Calculated properties

Within r2SCAN, TaMoCo2 (#65) is found to have a unit cell volume (8 atoms) of 105.9 Å³.

BaSrNi2O6 (Fm-3m) was studied in PBEsol (remark: doubtful), where its unit-cell volume equals 449.1 Å³ and its number of formula units Z equals 4.

Within LDA+U, Ti3TaC (Pm-3m) is found to have a unit cell volume of 74.59 Å³ and a number of atoms in the cell of 5.

Within LDA, CuPt-ordered InGaSb2 is found to have a unit cell volume (hexagonal axes) of 373.3 Å³ and a number of formula units Z of 3.